Simulation summary

* Sc2HfZr4Ti [P4/mmm]: r2SCAN + SOC MCA constant 0.20 MJ/m³, magnetic anisotropy energy (MAE) 0.23 meV per magnetic atom